Calculated properties

GW (G0W0 from r²SCAN) gives CaMg2S3 (P-3m1, #164) a calculated least direct gap of 5.47 eV, a quasiparticle weight at valence top of 0.79 and a quasiparticle weight at conduction bottom of 0.82.
DFT-r2SCAN gives Mg2NiPd (P4/mmm, #123) a field gradient Vzz (Mg) of -0.02 ×10²¹ V/m², a field gradient Vzz (Ni) of -0.61 ×10²¹ V/m², a field gradient's asymmetry (Ni) of 0.00, a quadrupole coupling size (Ni) of 2.39 MHz, a highest NQR line (Ni) of 1.19 MHz and a field gradient Vzz (Pd) of 0.28 ×10²¹ V/m².
r²SCAN+U predicts that Pb3V4O3F19 (Cc, #9) has a net magnetic moment of 0.0 μB per atom.
r²SCAN+rVV10 predicts that a Sn(100)/Zr-terminated orthorhombic perovskite-type CaZrO3(010) stack (remark: this method failed a lab check: a work of adhesion's change between two substrates) has a work of separation of 0.70 J/m², a work of adhesion (at most twice the metal's surface energy) of 0.70 J/m² and a contact angle of 80 degrees.
DFT-r2SCAN gives ordered CaMg0.5Zn2.5 (Cmcm, #63) a reflectance (450 nm) of 59 %, a reflectance (550 nm) of 70 %, a reflectance (633 nm) of 75 % and a reflectance (650 nm) of 76 %.
r²SCAN+rVV10 with HSE06 band edges gives a Sn dopant on an In site in InAsSe3 (Cmc21, #36) (remark: further charges may be stable) a transition level above valence band (+1/-1) of 0.86 eV and a transition level below conduction band (+1/-1) of 0.36 eV.
PET-OMat-S (machine-learned potential) predicts that TaMoIr4Co2 (Pm, #6) (superlattice, 1/1 stacking) has an elastic Debye temperature of 411.5 K.
DFT-r2SCAN gives Ca5YS6 (C2/m, #12) a width of hyperbolic range of 0.00 eV and a mean interband ε2 from 800 to 2500 nm of 0.08.
In the lab, CuInS2 (chalcopyrite, I-42d) shows a bulk modulus of 71.1 GPa. DFT-PBEsol gives CuAu-ordered CuInS2 a bulk modulus of 77 GPa.
r²SCAN+rVV10 predicts that amorphous 47.1In2O3–52.9SnO2 (mol%) (remark: a learned potential made the glass) has a density of 6.727 g/cm³, a Young's modulus of 119.078 GPa, a mean coordination of the cations of 5.702, a mean bond length of 2.122 Å and a formation energy of -1.773 eV/atom.
DFT-r2SCAN predicts that Ag7InF12 (R-3, #148) has a volume of 15 Å³ per atom.
r²SCAN+U and HSE06 predicts that In7IrVO8 (F-43m, #216) (remark: signs depend on the cell's orientation) has a piezoelectric stress coefficient (e14) of -0.41 C/m².
M08-HX predicts that ordered In0.25Ga0.5Al0.25As (Pmm2, #25) (+2.4% (100) biaxial strain, out-of-plane dimension fixed) has a calculated band gap of 3.3 eV.
r²SCAN+rVV10 predicts that KPb6TcS24 (Pm) (remark: the magnetic order is undecided) has a net magnetic moment of 0.1 μB per atom.
DFT-r2SCAN predicts that the (10-10) surface plane of Nb4VS8 (P63/mmc, #194) (top layer a half-occupied layer of Nb, then 2 S) has an outer atoms move out from slab middle (Nb) of -0.25 Å.
r²SCAN+rVV10 predicts that VAu (P4/nmm, #129) has a density of states within about 0.4 eV of the Fermi level of 1.041 states/eV per atom.